Computed values

Task: estimate the HSE06 result for a Ge7Si25(001) slab (P1, #1) (outermost layer GeSi3, subsurface Ge2Si2, GeSi3 and GeSi3, from the bulk band edges).
Answer: CBM depth below vacuum 4.08 eV

Q: What does r²SCAN+rVV10 give for Se5V (Cmcm, #63) (at 300 K)?
A: The percentage ratio of third-order to harmonic forces under classical thermal sampling is 17, the 4ph percentage of the scattering rate of heat-carrying modes is 7 and the Wigner coherence term as a percentage of total κ_L is 3.